Computed values

monoclinic niobium diphosphide in #12 by DFT-PBEsol => volume 15.6 Å³ per atom
tetragonal Ba2InPO6 in #123 by DFT-PBEsol => lowest optical phonon at the zone centre (negative if imaginary) -617.8 cm⁻¹
trigonal calcium digermanide in #164 by DFT-PBEsol (remark: doubtful: differences from other cells or methods may come from unequal k-meshes, smearings or other settings) => mean linear thermal expansion coefficient at 300 K 14.98 10⁻⁶/K, thermal expansion coefficient across the c axis at 300 K 10.37 10⁻⁶/K, thermal expansion coefficient along the c axis at 300 K 24.21 10⁻⁶/K, mean Grüneisen parameter at 300 K 1.339
trigonal Ga2OSe2 in #164 by DFT-HSE06 => calculated least direct gap 3.00 eV